Q: What does r²SCAN give for ordered ZnGeAs1.5P0.5 [C2, No. 5]?
A: The cell volume V (16 atoms) is 349.3 Å³.

Q: What does GGA-PBEsol give for AgCNTe [Pnnm]?
A: The cell volume V (Z = 4) is 401.6 Å³.

Task: estimate the r²SCAN result for ScAg4In [F-43m].
Answer: cell volume V (24 atoms) 459.8 Å³ and volume per atom 19.16 Å³

Q: What does HSE06 give for Fe3 Mn5 N2 [I4/mmm, No. 139]?
A: The cell volume V (20 atoms) is 251.2 Å³.

Q: What does rigid-ion Morse (force field) give for germanium dioxide [Pbca, No. 61]?
A: The cell volume V (Z = 8) is 232.6 Å³.

Q: What does GGA-PBE give for LiAgSbNbO6 [R3]?
A: The cell volume V (hexagonal axes, Z = 3) is 351.0 Å³.

Q: What does r²SCAN give for Ba2 Ni1 O6 Th1 [R-3m, No. 166]?
A: The cell volume V (hexagonal axes, Z = 9) is 1409 Å³.

Q: What does GGA-PBE give for Nb1 Rh4 [I4/m, No. 87]?
A: The cell volume V (Z = 2) is 147.2 Å³ and the volume per atom is 14.72 Å³.

Q: What does r²SCAN give for C1 Sb1 Ta2 [P63/mmc, No. 194]?
A: The cell volume V (Z = 2) is 126.3 Å³.

Q: What does GGA-PBEsol give for In4GaTe5 [Immm]?
A: The cell volume V is 566.2 Å³ and the number of atoms in the cell is 20.

Task: estimate the SevenNet-0 (machine-learned potential) result for Co2 Si2 Zr1 [I4/mmm, No. 139].
Answer: cell volume V 135.9 Å³, number of atoms in the cell 10 and volume per atom 13.59 Å³

Q: What does r²SCAN give for Co11 Ga1 [P4/mmm, No. 123]?
A: The cell volume V is 133.0 Å³, the number of atoms in the cell is 12 and the volume per atom is 11.08 Å³.

Q: What does GGA-PBE give for Cs2 Hg1 Te2 [I4/mmm, No. 139]?
A: The cell volume V is 591.2 Å³, the number of atoms in the cell is 10 and the volume per atom is 59.12 Å³.

Task: estimate the GGA-PBE result for NiSn4 [Ccce].
Answer: cell volume V (Z = 4) 473.9 Å³ and volume per atom 23.70 Å³

Q: What does r²SCAN give for beta-MoB [Cmcm]?
A: The cell volume V is 82.48 Å³ and the number of formula units Z is 4.

Task: estimate the r²SCAN result for ordered In0.8Al0.2P [I-4m2, No. 119].
Answer: cell volume V 491.4 Å³ and number of atoms in the cell 20

Q: What does r2SCAN+rVV10 give for bismuth oxyiodide [P3m1, No. 156]?
A: The cell volume V (Z = 1) is 74.97 Å³.

Q: What does PET-OMat-S (machine-learned potential) give for Li1 Mn2 Ni1 Sb2 [R3m, No. 160]?
A: The cell volume V (hexagonal axes) is 326.5 Å³ and the number of formula units Z is 3.

Task: estimate the r²SCAN result for Cu2 Si2 Th1 [I4/mmm, No. 139].
Answer: cell volume V (Z = 2) 165.3 Å³ and volume per atom 16.53 Å³

Q: What does GGA-PBEsol give for Ge1 Mg2 Pt4 Zr1 [P4/mmm, No. 123]?
A: The cell volume V is 128.2 Å³, the number of formula units Z is 1 and the volume per atom is 16.02 Å³.

Q: What does PET-MAD-S 1.6+D3(BJ) (machine-learned potential) give for CdZnSeTe [Pm]?
A: The cell volume V is 224.4 Å³ and the number of atoms in the cell is 8.

Task: estimate the r²SCAN result for Ge3 Ru1 Sr1 [P63/mmc, No. 194].
Answer: cell volume V 193.9 Å³ and number of atoms in the cell 10

Q: What does HSE06 give for Cu1 Mo1 Rh2 [I4/mmm, No. 139]?
A: The cell volume V (Z = 2) is 107.7 Å³.

Task: estimate the GGA-PBE result for GaBi [P4/nmm].
Answer: cell volume V 110.3 Å³, number of formula units Z 2 and volume per atom 27.57 Å³